When a self-trapped electron in CaGa<sub>2</sub>Se<sub>4</sub> (calcium selenogallate) in I422 is calculated with r²SCAN+rVV10 (remark: no self-trapped carrier was found), the self-trapping energy is 0.00 eV. When RaEuAgS<sub>3</sub> in C2/m is calculated with r²SCAN+rVV10, the average Bader charge of Ag is 0.44 e, the average Bader charge of Ra is 1.50 e, the average Bader charge of Eu is 1.72 e and the average Bader charge of S is -1.22 e. We ran r²SCAN on La<sub>2</sub>PtO<sub>4</sub> in I4/mmm and found that its spin-orbit-corrected cohesive energy E<sub>coh</sub> is 6.23 eV per atom. When a S-on-P antisite (S<sub>P</sub>) in CdInPS in R3m (in the growth limit that most favours this defect) is calculated with r²SCAN+rVV10 with HSE06 band edges, the defect formation energy at the valence band maximum (q = +1) is -0.96 eV and the defect formation energy at the valence band maximum (q = 0) is 0.60 eV. We ran r²SCAN+D3(BJ) on CdI2-type silicon(IV) sulfide (-0.5% strain applied along the [11-20] axis) and found that its calculated band gap is 1.7 eV. When Ba2PtSe in R-3m is calculated with r²SCAN+rVV10, the average Bader charge of Ba is 1.37 e, the average Bader charge of Pt is -1.35 e and the average Bader charge of Se is -1.39 e. We ran r²SCAN on L21 Co<sub>2</sub>TaGa and found that its N(E<sub>F</sub>) including spin-orbit coupling is 0.19 per eV per atom. We ran r²SCAN on CuGaSeTe in I212121 and found that its lowest zone-center optical phonon frequency (negative if imaginary) is 59.79 1/cm. We ran r²SCAN on BaIrGe in P2<sub>1</sub>3 and found that its small-sphere absorption in water over the 400–700 nm range is 17 μm²/μm³ and its small-sphere absorption in water over the 700–1350 nm range is 7.8 μm²/μm³. When La<sub>2</sub>Ir<sub>3</sub>AgGa<sub>4</sub> in P-4m2 is calculated with r²SCAN, the density of states at the Fermi level is 0.80 per eV per atom. We ran PET-MAD-S 1.6 (machine-learned potential) on TlAt (thallium(I) astatide) in Fm-3m and found that its heat of formation is -0.8 eV per atom. We ran r²SCAN on Rb<sub>2</sub>K<sub>6</sub>Au<sub>2</sub>O in P-31m and found that its average Bader charge of Rb is -0.17 e, its average Bader charge of K is 0.69 e, its average Bader charge of Au is -1.16 e and its average Bader charge of O is -1.52 e.